crystal, symmetry, functional, result
ZnNbF6, P312, DFT (LDA), volume of the unit cell (Z = 1) 95.00 Å³; volume per atom 11.88 Å³
ordered Hf0.5Zr0.5GeO4, #8, vdW-DF3-opt1, unit cell volume (24 atoms) 295.9 Å³
Na2HfGeO5, #14, r2SCAN+rVV10, conventional cell volume (72 atoms) 930.2 Å³
CdZnS2, #31, r2SCAN+rVV10, unit cell volume 175.8 Å³; number of formula units Z 2; volume per atom 21.98 Å³
B4N3Sb, Amm2, DFT (r2SCAN), unit-cell volume 176.2 Å³; number of atoms in the cell 16
LuIrC, #131, rev-vdW-DF2, volume of the conventional unit cell (Z = 2) 92.70 Å³
Ag18Bi5RhSe18, #1, HSEsol, volume of the conventional unit cell 994.1 Å³; number of atoms in the cell 42
KInSn4S10, #12, r2SCAN+rVV10, cell volume (64 atoms) 1612 Å³; volume per atom 25.18 Å³
CaCoRuGe2, #5, DFT (PBEsol), unit cell volume (30 atoms) 504.5 Å³
LuBiO3, #161, DFT (r2SCAN), unit-cell volume (hexagonal axes) 457.5 Å³; number of atoms in the cell 30
rock-salt chromium(III) nitride, -, MS2, unit cell volume (8 atoms) 70.56 Å³; volume per atom 8.820 Å³
TiCoSi, F-43m, DFT (LDA), cell volume V (Z = 4) 163.5 Å³
ZnTaNi2, #123, hybrid DFT (HSE06), volume of the unit cell (4 atoms) 51.67 Å³
cadmium monoxide, #216, optB88-vdW, volume of the unit cell (Z = 4) 135.6 Å³
gallium(III) antimonide, -, hybrid DFT (HSE06), cell volume V (Z = 4) 230.9 Å³
PtNi3GeSi3, Pm, DFT (PBE), unit cell volume (Z = 1) 107.4 Å³; volume per atom 13.43 Å³